* calcium titanium trioxide (CaTiO3) (Amm2, No. 38): PET-OMAD-S (machine-learned potential) unit-cell volume (Z = 2) 115.0 Å³
* K2InIO6 (R3, No. 146): DFT-PBE unit-cell volume (hexagonal axes) 495.3 Å³, number of formula units Z 3
* Au2HfAl (Fm-3m, No. 225): DFT-PBEsol unit-cell volume (16 atoms) 279.8 Å³, volume per atom 17.49 Å³
* BSi2P (I-42d, No. 122): DFT (LDA) unit-cell volume (16 atoms) 240.5 Å³, volume per atom 15.03 Å³
* NaAs (P4/mmm, No. 123): SevenNet-l3i5 (machine-learned potential) unit-cell volume 41.07 Å³, number of atoms in the cell 2, volume per atom 20.53 Å³
* La4FeCuCo2Ge8 (Cm): DFT-HSE06 unit-cell volume 618.8 Å³, number of atoms in the cell 32
* In2Ga4TeS3Se2 (Cm, No. 8): rVV10 unit-cell volume 650.8 Å³, number of atoms in the cell 24, volume per atom 27.12 Å³
* PdNiSi4 (R-3m): DFT-PBEsol unit-cell volume (hexagonal axes, Z = 3) 260.5 Å³, volume per atom 14.47 Å³
* CsCl-type CoSi (Pm-3m): MACE-MPA-0 (machine-learned potential) unit-cell volume (2 atoms) 20.81 Å³
* In3AlN4 (Cm): PET-OMat-S (machine-learned potential) unit-cell volume 233.4 Å³, number of formula units Z 2, volume per atom 14.59 Å³
* CuPt-ordered InAlP2: PBEsol+D3(BJ) unit-cell volume (hexagonal axes) 271.1 Å³, number of formula units Z 3
* Co7Pd (Imm2, No. 44): MACE-MPA-0 (machine-learned potential) unit-cell volume 184.9 Å³, number of atoms in the cell 16
* Ti4TaNbP2 (Amm2, No. 38): DFT-PBEsol unit-cell volume 242.0 Å³, number of formula units Z 2
* Al4C2Ge (R3m): DFT (LDA) unit-cell volume (hexagonal axes, 21 atoms) 294.4 Å³
* Au2InCuSb2 (R3m, No. 160): DFT-PBEsol unit-cell volume (hexagonal axes, Z = 3) 403.8 Å³
* HfSiS (P4/nmm): DFT-PBE unit-cell volume 100.1 Å³, number of atoms in the cell 6